Calculated properties

According to HSE06, Fr2 S3 Si1 in #12 has a calculated band gap of 3.98 eV. According to r2SCAN + spin-orbit coupling, Mn2Fe7 in P-3m1 has a spin magnetisation of 2.70 T. According to TM, the (11-20) surface of RuIr3 in R-3m (5.4 Å film) has a density of states within about 0.2 eV of the Fermi level of 1.353 states/eV per atom. According to r2SCAN, La6 Zn7 in #166 has a calculated band gap of 0.00 eV. At the r2SCAN level, Ba1 H6 La1 Na1 in #143 shows a mean Bader basin volume (Na) of 10.6 Å³, a mean Bader basin volume (Ba) of 26.2 Å³, a mean Bader basin volume (La) of 21.9 Å³ and a mean Bader basin volume (H) of 13.0 Å³. According to r2SCAN shifted to the HSE06 gap, F6 H1 K1 Ti1 in #1 has a refractive index at 589 nm (at 32° from b) of 1.44, a refractive index at 589 nm (at 34° from a) of 1.47 and a refractive index at 589 nm (at 58° from b) of 1.50. According to LDA, C1 Si1 Ta4 in #10 has a volume of 15.4 Å³ per atom. At the r2SCAN level, Co1 Ga1 Rh1 Ta1 in #216 shows an interband ε2 (0.5 eV) of 0.01, an interband ε2 (0.75 eV) of 0.21, an interband ε2 (1 eV) of 8.0, an interband ε2 (1.25 eV) of 23, an interband ε2 (1.5 eV) of 17 and an interband ε2 (2 eV) of 17. According to r2SCAN, In1 Mg2 N4 V1 in #31 has a largest Pockels coefficient of 1.41 pm/V, a largest n3r of 21.7 pm/V and a largest n3r over the permittivity along the field of 1.68 pm/V. At the r2SCAN level, skutterudite LaOs4As12 shows a volume of 18.6 Å³ per atom. According to HSE06 + spin-orbit coupling, electrons in hydrophilite (calcium chloride) has a highest power factor over relaxation time (with a coefficient of at least 100 microvolt per K, 300 K) of 5.6 ×10¹⁰ W/(m K² s). At the r2SCAN level, Ga1 Rh1 Sc1 in #62 shows a states at the Fermi level of 0.65 per eV per atom. At the r2SCAN and r2SCAN+rVV10 level, La1 Si1 Te3 in #14 shows a static dielectric constant of 15.4. According to PBEsol, Zr2TiNi9 in P4/mmm (remark: doubtful: the average over energy may be far from the value at the Fermi level itself, and can even change the other way) has a density of states within about 0.4 eV of the Fermi level of 0.877 states/eV per atom. According to the bands' velocities (r2SCAN, with PBEsol's spin-orbit correction), Hf2ZrC3 in P-3m1 has a plasma energy in r2SCAN, with any correction for spin-orbit coupling of 3.33 eV. At the r2SCAN+rVV10 level, Ra1 Te3 in #113 shows a hole mass (in the ab plane) of 1.6 m_e and a hole mass (along c) of 2.8 m_e. At the r2SCAN level, Au1 Pd2 Ti2 in #63 shows a nearest neighbours (Ti–Pd) of 2.62 Å and a nearest neighbours (Ti–Au) of 2.78 Å. According to MS1, B4 Ta1 Y1 in #191 has a volume of 10.3 Å³ per atom. According to HSE06, Br8 Cr1 Cs1 Zn2 in #148 has a sizes of the largest moments within atomic spheres (Cr) of 2.93 μB. At the r2SCAN level, Fe1 Na3 S3 in #14 shows a mean field temperature of 712 K, a Curie Weiss temperature of -750 K, a magnon bandwidth of 25 meV and a fastest magnon speed of 12 km/s. At the r2SCAN level, the (110) surface of Fe2TiGa in Fm-3m shows a work function of 4.35 eV. According to r2SCAN+rVV10, Si:H glass (88 at.% Si and 12 at.% H, density 2.258 g/cm³) (remark: a learned potential made the glass) has a Young's modulus of 104.321 GPa, a mean coordination of 4.007, a mean bond length of 2.347 Å, a formation energy of 0.240 eV/atom and a pressure of 1.569 GPa. According to r2SCAN, Si7 Y4 in #12 has an elastic constant (C44) of 45.9 GPa, an elastic constant (C55) of 42.9 GPa, an elastic constant (C66) of 55.8 GPa, an elastic constant (C15) of 8.4 GPa, an elastic constant (C25) of 6.2 GPa and an elastic constant (C35) of 8.7 GPa. According to r2SCAN+rVV10, C17H11LaO11 in P-1 has a gap slope with pressure of -42.9 meV/GPa, a calculated gap slope with log volume of 0.71 eV, a calculated least direct gap slope with log volume of 0.57 eV and a hydrostatic bulk modulus of 16.4 GPa. At the r2SCAN level, Al4 Ca1 Ga2 in #136 shows an interband ε2 (3 eV) of 16 and an interband ε2 (5 eV) of 4.5. According to r2SCAN, a Heusler CuAuZn2(1 1 0) slab in #225 (CuAuZn2-terminated, with CuAuZn2 beneath) has a surface energy of 1.10 J/m². According to PBEsol+SOC, UCu2 in Cmcm has a density of states within about 0.2 eV of the Fermi level of 1.786 states/eV per atom, a largest spin moment on one atom of 1.919 μB and a largest orbital moment on one atom, in size of 1.573 μB. At the LDA level, F4 Mg1 Na1 Tl1 in #107 shows a calculated smallest direct gap of 3.456 eV. At the r2SCAN level, crystalline Ir3Pt on amorphous Al2O3 with 4.5 O/nm² between them (remark: a learned potential made the glass; this method failed its lab check) shows an effective work function of 6.294 eV. According to HSE06, Mn5 O8 in #12 has a calculated band gap of 2.66 eV. According to r2SCAN, As2 Cu4 K1 in #166 has a shear modulus of 22.2 GPa, a Young's modulus of 59.4 GPa, a Poisson ratio of 0.34, a density of 5.90 g/cm³, a hydrostatic bulk modulus of 56.0 GPa and a universal anisotropy index of 4.8. According to r2SCAN+rVV10, Bi2 Ca3 Pd1 Sn3 in #189 has a mean interband ε2 from 800 to 2500 nm of 25.